First-principles data

| Formula | Space group | Theory | Remark | Total magnetic moment [μB per formula unit] |
|---|---|---|---|---|
| Fe₅Ni | C2/m, #12 | HSE06 | not the ground state | 14.59 |
| LuReC2 | Pnma | r2SCAN | - | 0.00 |
| Ge₂TeSe | R-3m, #166 | r2SCANh | - | 0.00 |
| CdSb2Te4 | R-3m | r2SCAN+rVV10 | - | 0.00 |